Calculated properties

formula & space group & functional & result \\
\hline
GdCoSi & P4/nmm & r2SCAN & mean force-constant self-term for Gd 114 N/m; mean force-constant self-term for Co 191 N/m; mean force-constant self-term for Si 175 N/m \\
Ni2GaSbO6 & R3 & r²SCAN+U & mean force-constant self-term for Ni 221 N/m; mean force-constant self-term for Ga 238 N/m; mean force-constant self-term for Sb 556 N/m; mean force-constant self-term for O 231 N/m \\
BiCuOSe & P4/nmm & r2SCAN & mean force-constant self-term for Bi 124 N/m; mean force-constant self-term for Cu 38 N/m; mean force-constant self-term for O 119 N/m; mean force-constant self-term for Se 90 N/m \\
NbNiIn & F-43m & r2SCAN & mean force-constant self-term for Nb 184 N/m; mean force-constant self-term for Ni 173 N/m; mean force-constant self-term for In 175 N/m \\
Nd2HgO4 & C2/m & r2SCAN & mean force-constant self-term for Nd 216 N/m; mean force-constant self-term for Hg 253 N/m; mean force-constant self-term for O 159 N/m \\
CsAgH2 & I-42d & r2SCAN & mean force-constant self-term for Cs 33 N/m; mean force-constant self-term for Ag 68 N/m; mean force-constant self-term for H 43 N/m \\
K2Te2 & P-62m & r²SCAN+rVV10 & mean force-constant self-term for K 28 N/m; mean force-constant self-term for Te 60 N/m \\
Y3Mg7Ru & P63/mmc & r2SCAN & mean force-constant self-term for Y 85 N/m; mean force-constant self-term for Mg 51 N/m; mean force-constant self-term for Ru 132 N/m \\
SrNb2O6 & C2/m & r2SCAN & mean force-constant self-term for Sr 111 N/m; mean force-constant self-term for Nb 573 N/m; mean force-constant self-term for O 227 N/m \\
SnCl2·2H2O & P21/c & r²SCAN+rVV10 & mean force-constant self-term for Sn 104 N/m; mean force-constant self-term for O 545 N/m; mean force-constant self-term for H 249 N/m; mean force-constant self-term for Cl 53 N/m \\
Ti2Sn & P63/mmc & r2SCAN & mean force-constant self-term for Ti 129 N/m; mean force-constant self-term for Sn 169 N/m \\
Zn2SnO4 & P4122 & r2SCAN & mean force-constant self-term for Zn 150 N/m; mean force-constant self-term for Sn 438 N/m; mean force-constant self-term for O 206 N/m \\
Ca3ZnON2 & P4/mmm & r2SCAN & mean force-constant self-term for Ca 130 N/m; mean force-constant self-term for Zn 230 N/m; mean force-constant self-term for O 110 N/m; mean force-constant self-term for N 177 N/m \\
CaCu3O4 & Pm-3n & r2SCAN & mean force-constant self-term for Ca 155 N/m; mean force-constant self-term for Cu 210 N/m; mean force-constant self-term for O 174 N/m \\
HoNi4P2 & P42/mnm & r2SCAN & mean force-constant self-term for Ho 167 N/m; mean force-constant self-term for Ni 133 N/m; mean force-constant self-term for P 192 N/m \\
MnNb2S6 & C2/m & r²SCAN+rVV10 & mean force-constant self-term for Mn 185 N/m; mean force-constant self-term for Nb 277 N/m; mean force-constant self-term for S 156 N/m \\
Ba2CaIn2As4 & C2/m & r²SCAN+rVV10 & mean force-constant self-term for Ba 53 N/m; mean force-constant self-term for Ca 69 N/m; mean force-constant self-term for In 116 N/m; mean force-constant self-term for As 93 N/m \\
CuSbO3F & P-1 & r2SCAN & mean force-constant self-term for Cu 231 N/m; mean force-constant self-term for Sb 535 N/m; mean force-constant self-term for O 249 N/m; mean force-constant self-term for F 113 N/m \\
AgSbP2S6 & P-1 & r²SCAN+rVV10 & mean force-constant self-term for Ag 45 N/m; mean force-constant self-term for Sb 90 N/m; mean force-constant self-term for P 365 N/m; mean force-constant self-term for S 147 N/m \\